Simulation summary

Formula  Space group  System  Theory  Result
Ag2BeGeSe4  #82  H in an interstitial position (H_i), under the most favorable growth conditions for the defect  r2SCAN with HSE06 band edges  E_f(q = +1, E_F = E_VBM) 0.73 eV; E_f(q = 0, E_F = E_VBM) 2.25 eV; E_f(q = -1, E_F = E_VBM) 3.14 eV
C8H7KO2S  P21/c  S vacancy, in equilibrium with the phases into which the crystal would decompose  r2SCAN+rVV10 with HSE06 band edges  E_f(q = +2, E_F = E_VBM) -0.08 eV; E_f(q = +1, E_F = E_VBM) 0.86 eV; E_f(q = 0, E_F = E_VBM) 2.56 eV; E_f(q = -1, E_F = E_VBM) 6.94 eV